Simulation summary

formula	symmetry	method	C_abs/V of a small sphere in water (400–700 nm) [μm²/μm³]	C_abs/V of a small sphere in water (700–1350 nm) [μm²/μm³]
312 MAX phase Ti₃SnC₂	-	DFT (r2SCAN)	12	5.4
intermetallic CaLaNi₂Ga₄	No. 38	DFT (r2SCAN)	18	6.4
hP16-WB₃	-	DFT (r2SCAN)	9.4	3.1
intermetallic Cu₁₂Au₃Ga	No. 123	DFT (r2SCAN)	26	1.5
intermetallic Sr₂Pd₄AgSn₃	No. 115	DFT (r2SCAN)	34	5.4
Hf₂InP (hafnium indium phosphide)	No. 160	DFT (r2SCAN)	13	5.3
Ca₂NiC₂ (calcium nickel carbide)	No. 15	DFT (r2SCAN)	19	12
intermetallic La₂RhCu	No. 11	DFT (r2SCAN)	15	6.5
ScMgB (scandium magnesium boride)	No. 164	DFT (r2SCAN)	28	3.4
intermetallic La₂MgCo	No. 12	DFT (r2SCAN)	19	5.7
intermetallic CeCoIn₅	No. 123	DFT (r2SCAN)	13	4.0
Ni₃Sb₂Se₂	No. 12	DFT (r2SCAN)	17	5.1
intermetallic YScPt₂	No. 123	DFT (r2SCAN)	31	6.7
NdFe2Ge2	I4/mmm	DFT (r2SCAN)	17	6.0
K₄Pa₃SnO₁₂ (potassium protactinium tin oxide)	No. 229	DFT (r2SCAN)	1.0	3.1
intermetallic Ca₂Zn₂Sn	No. 65	DFT (r2SCAN)	26	3.9